First-principles data

formula & space group & method & remark & result \\
\hline
Al2GaInN3As & No. 6 & r²SCAN & - & cell volume 114.4 Å³; number of formula units Z 1 \\
YbPdC2O6 & No. 2 & r²SCAN & - & cell volume 120.4 Å³; number of formula units Z 1 \\
Sr2CoS3O9 & No. 2 & r2SCAN+U & - & cell volume (Z = 2) 428.1 Å³ \\
BeCuP & No. 216 & HSEsol & - & cell volume 149.5 Å³; number of atoms in the cell 12 \\
Sc3S2 & No. 166 & r²SCAN & - & cell volume (hexagonal axes, 15 atoms) 293.2 Å³ \\
hexagonal GaN & - & PBE & - & cell volume 47.03 Å³; number of formula units Z 2 \\
PdRu3Si4 & Amm2 & MACE-MPA-0 (machine-learned potential) & - & cell volume 216.0 Å³; number of atoms in the cell 16; volume per atom 13.50 Å³ \\
CdOsSrH6 & No. 216 & r²SCAN & - & cell volume 381.2 Å³; number of formula units Z 4 \\
WS2 & No. 194 & GFN1-xTB (tight binding) & - & cell volume 102.5 Å³; number of formula units Z 2 \\
RuVAs & No. 62 & r²SCAN & - & cell volume 175.2 Å³; number of atoms in the cell 12 \\
PdCeSbH & No. 156 & r²SCAN & - & cell volume 75.60 Å³; number of atoms in the cell 4 \\
Ba6PtAu2P & R3 & r²SCAN & - & cell volume (hexagonal axes, Z = 3) 1272 Å³ \\
UAl2 & Fd-3m & r²SCAN & - & cell volume 472.8 Å³; number of formula units Z 8 \\
AgSbTe & No. 12 & r2SCAN+rVV10 & - & cell volume 334.3 Å³; number of atoms in the cell 12; volume per atom 27.86 Å³ \\
Ga2NAs & No. 12 & PBEsol & - & cell volume (Z = 4) 267.1 Å³ \\
AgAl & No. 221 & MACE-MPA-0 (machine-learned potential) & - & cell volume (2 atoms) 33.80 Å³ \\
RbTiTaO5 & Pnma & r²SCAN & - & cell volume (32 atoms) 468.5 Å³ \\
Hf2TiWCrN5 & No. 44 & PBEsol & - & cell volume (20 atoms) 202.5 Å³ \\
In4Sc4LuY3O2 & No. 38 & PBEsol & doubtful: it relaxed to a cell whose proportions differ from the given one's by over 8% & cell volume 602.1 Å³; number of formula units Z 2 \\
Rh6CuAl5 & Cmmm & r²SCAN & - & cell volume (Z = 2) 314.2 Å³; volume per atom 13.09 Å³ \\
ordered BiSbSTe0.5Se1.5 & No. 8 & HSE06+D3(BJ) & - & cell volume 530.2 Å³; number of atoms in the cell 20 \\
NiN2O6 & No. 205 & r2SCAN+U+rVV10 & - & cell volume 398.2 Å³; number of atoms in the cell 36 \\
V2FeSe5 & No. 63 & r2SCAN+rVV10 & - & cell volume 673.9 Å³; number of atoms in the cell 32 \\
ordered In0.8Ga0.2Sb & No. 82 & LDA & - & cell volume 649.4 Å³; number of atoms in the cell 20 \\
BaTiO3 & Amm2 & PBE & - & cell volume 135.5 Å³; number of atoms in the cell 10; volume per atom 13.55 Å³ \\
PbTaTi & No. 129 & r²SCAN & - & cell volume 132.4 Å³; number of atoms in the cell 6 \\
Pt4P7Sb & R3 & PBEsol & - & cell volume (hexagonal axes) 585.6 Å³; number of atoms in the cell 36 \\
CPN3 & No. 19 & r2SCAN+rVV10 & - & cell volume 211.2 Å³; number of formula units Z 4 \\
Zr3VAu2 & Cm & r²SCAN & - & cell volume (Z = 2) 233.8 Å³; volume per atom 19.48 Å³ \\
Ca2GaSb & Amm2 & PBEsol & - & cell volume (Z = 2) 216.2 Å³ \\
Sr2MgIn3Al4 & P-4m2 & r²SCAN & - & cell volume 250.5 Å³; number of formula units Z 1 \\
PbCa2F6 & No. 164 & SevenNet-0 (machine-learned potential) & - & cell volume 136.6 Å³; number of atoms in the cell 9 \\